First-principles data

CuBaSi (space group P6_3/mmc) | a learned potential, harmonic, on a structure that the potential relaxed and DFT didn't | edge ratio ν_high/ν_low of the lowest-lying vibrational band gap predicted by an ML potential (1 for a gapless spectrum) 1.15 | zero-point energy from a machine-learned potential 25.9 meV atom⁻¹ | harmonic lattice entropy at 298 K from ML force field phonons 115.8 J/(mol K)
In3AsS6 (space group P-1) | PET-MAD, harmonic, on a structure that the potential relaxed and DFT didn't | edge ratio ν_high/ν_low of the lowest-lying vibrational band gap predicted by an ML potential (1 for a gapless spectrum) 1 | zero-point energy from a machine-learned potential 33.7 meV atom⁻¹ | harmonic lattice entropy at 298 K from ML force field phonons 331 J/(mol K)
IrMg3O5 (space group Pmn2_1) | PET-OMat, harmonic, on a structure that the potential relaxed and DFT didn't | edge ratio ν_high/ν_low of the lowest-lying vibrational band gap predicted by an ML potential (1 for a gapless spectrum) 1 | zero-point energy from a machine-learned potential 70.7 meV atom⁻¹ | harmonic lattice entropy at 298 K from ML force field phonons 143.1 J/(mol K)
GaYSrTe4 (space group Pnma) | PET-MAD, harmonic, on a structure that the potential relaxed and DFT didn't | edge ratio ν_high/ν_low of the lowest-lying vibrational band gap predicted by an ML potential (1 for a gapless spectrum) 1 | zero-point energy from a machine-learned potential 19.9 meV atom⁻¹ | harmonic lattice entropy at 298 K from ML force field phonons 321.3 J/(mol K)